DFT results

With r²SCAN, we obtain for Sr3RuO5 in C2/c a density of 5.64 g/cm³, an energy above competing phases of 29 meV/atom and a cohesive energy of 5.34 eV/atom.

With r²SCAN, we obtain for Ta21W79 metallic glass (remark: a learned potential made the glass; some cells are partly ordered) a density of 18.0 g/cm³.

With r2SCAN+rVV10, we obtain for amorphous Sn67Ga28Si5 oxide (remark: a learned potential made the glass) a density of 6.001 g/cm³, a Young's modulus of 115.791 GPa, a mean coordination of the cations of 5.486, a mean bond length of 2.014 Å and a formation energy of -1.847 eV/atom.

Calculations on Pr2Tb3Si4 in Pnma with r²SCAN yield a density of 6.52 g/cm³, an energy above competing phases of -28 meV/atom and a states at Fermi level of 0.67 per eV per atom.

Calculations on LaAgSb2 in P4/nmm with r2SCAN+rVV10 yield a density of 7.70 g/cm³.

With r2SCAN+rVV10, we obtain for LaPdBi2 in P2_1/m a density of 10.15 g/cm³, a cohesive energy of 4.26 eV/atom and a states at Fermi level of 0.626 per eV per atom.

Calculations on LaInCu2O4 in P-3m1 with HSE06 yield a density of 5.751 g/cm³, a mean distance to the nearest neighbour of 1.949 Å, a lattice constant a of 3.596 Å, a lattice constant c of 11.47 Å and a mean distance from the In site to its 6 nearest neighbours of 2.273 Å.

Calculations on La3Ga5O12 in Ia-3d with r²SCAN yield a density of 6.26 g/cm³, an energy above competing phases of -1 meV/atom and a cohesive energy of 5.75 eV/atom.

Calculations on C10Br8 in P2_1/c with r2SCAN+D3(BJ) yield a density of 3.280 g/cm³, a mean distance to the nearest neighbour of 1.611 Å, a lattice constant a of 10.03 Å, a lattice constant b of 9.642 Å, a lattice constant c of 8.284 Å and a β of the conventional cell of 106.3 °.

With r²SCAN, we obtain for TlTiTe2 in P-3m1 a density of 7.18 g/cm³, an energy above competing phases of 11 meV/atom, a cohesive energy of 3.49 eV/atom and a states at Fermi level of 0.30 per eV per atom.

With r²SCAN, we obtain for ZrMnAu2 in P4/nmm a density of 12.40 g/cm³, an energy above competing phases of 75 meV/atom, a cohesive energy of 4.40 eV/atom and a states at Fermi level of 0.69 per eV per atom.

Calculations on Gd4C2Cl5 in Immm with r²SCAN yield a density of 5.70 g/cm³, an energy above competing phases of 9 meV/atom, a cohesive energy of 5.29 eV/atom and a states at Fermi level of 0.09 per eV per atom.

With r²SCAN, we obtain for ZnHg6Te7 in R3m a density of 7.421 g/cm³, a mean distance to the nearest neighbour of 2.804 Å, a lattice constant a of 4.605 Å, a lattice constant c of 79.01 Å and a mean distance from the Zn site to its 4 nearest neighbours of 2.731 Å.

Calculations on Ir3MoO8 in Immm with r²SCAN yield a density of 10.26 g/cm³, a cohesive energy of 5.38 eV/atom and a states at Fermi level of 0.293 per eV per atom.

Calculations on Sr2Ag3InBi4 in P-4m2 with r2SCAN+rVV10 (remark: elastically unstable) yield a density of 8.19 g/cm³.

With r2SCAN+rVV10, we obtain for amorphous Si89Sr11 oxide (remark: a learned potential made the glass) a density of 2.490 g/cm³, a Young's modulus of 64.946 GPa, a mean coordination of the cations of 4.225, a mean bond length of 1.771 Å and a formation energy of -3.012 eV/atom.

Calculations on YRuGa2 in Pnma with r²SCAN yield a density of 7.39 g/cm³, an energy above competing phases of 4 meV/atom, a cohesive energy of 4.66 eV/atom and a states at Fermi level of 0.34 per eV per atom.

Calculations on Ti2RuO7 in P6_3/mmc with r2SCAN+rVV10 yield a density of 4.25 g/cm³, an energy above competing phases of 298 meV/atom and a cohesive energy of 5.76 eV/atom.

With PBEsol, we obtain for LiPbBi in P4/nmm a density of 8.902 g/cm³, a mean distance to the nearest neighbour of 2.992 Å, a lattice constant a of 4.741 Å, a lattice constant c of 7.024 Å and a mean distance from the Bi site to its 9 nearest neighbours of 3.152 Å.

With r2SCAN+rVV10, we obtain for a-Al2O3-TiO2-TeO2 (23.4 mol% TiO2 and 20.3 mol% TeO2, balance Al2O3) (remark: a learned potential made the glass) a density of 3.71 g/cm³.

With r²SCAN, we obtain for MgTiCo4 in F-43m a density of 6.68 g/cm³.

With r²SCAN, we obtain for amorphous Co71P21Mo8 (remark: a learned potential made the glass) a density of 8.29 g/cm³.

With r²SCAN, we obtain for B35Co59Sc6 metallic glass (remark: a learned potential made the glass) a density of 7.265 g/cm³ and a formation energy of -0.117 eV/atom.

Calculations on Ca6Ni16Si7 in Fm-3m with r²SCAN yield a density of 5.74 g/cm³, an energy above competing phases of 63 meV/atom, a cohesive energy of 4.58 eV/atom and a states at Fermi level of 0.67 per eV per atom.